ZrCuSe$_2$ (P$\bar{3}$m1)
functional: HISS
unit cell volume: 77.15 Å³
number of atoms in the cell: 4

NbTaC$_2$ (P$\bar{6}$m2)
functional: optB88-vdW
unit cell volume: 46.85 Å³
number of formula units Z: 1

Ni$_6$MoTa (Pmm2)
functional: r2SCAN
unit cell volume: 94.08 Å³
number of formula units Z: 1

Ga$_3$Rh$_2$Ni (P4/mmm)
functional: r2SCAN
unit cell volume: 78.12 Å³
number of formula units Z: 1

bismuth phosphide (BiP) (C2/m)
functional: r2SCAN+rVV10
unit cell volume (8 atoms): 224.4 Å³

rock salt europium monoxide
functional: PBE
unit cell volume: 129.4 Å³
number of formula units Z: 4
volume per atom: 16.17 Å³

Al$_3$IrPt$_4$ (P3m1)
functional: PBEsol
unit cell volume: 116.4 Å³
number of atoms in the cell: 8

InGdBa$_2$Se$_5$ (Cmc2$_1$)
functional: PBE
unit cell volume (Z = 4): 1117 Å³

Ag2SeBr6 (Fm-3m)
functional: PBE
unit cell volume (36 atoms): 1067 Å³

VTi$_3$O$_8$ (Immm)
functional: r2SCAN
unit cell volume: 245.9 Å³
number of formula units Z: 2

Sn$_3$Ag (Pm$\bar{3}$m)
functional: PET-MAD-S 1.6 (machine-learned potential)
unit cell volume (Z = 1): 97.66 Å³

potassium disilicate (K$_2$Si$_2$O$_5$) (Cc)
functional: revPBE+D3
unit cell volume: 1656 Å³
number of formula units Z: 12

CuAg$_2$Co$_9$ (Pm)
functional: PBEsol
unit cell volume: 138.8 Å³
number of formula units Z: 1

HfSiC$_2$ (R3m)
functional: PBE
unit cell volume (hexagonal axes, Z = 3): 160.3 Å³

LaFeTe3 (Pm-3m)
functional: SevenNet-l3i5 (machine-learned potential)
unit cell volume: 126.1 Å³
number of formula units Z: 1

Nb$_2$Ag$_2$SeS$_5$ (Cm)
functional: SevenNet-0 (machine-learned potential)
unit cell volume (20 atoms): 387.9 Å³
volume per atom: 19.39 Å³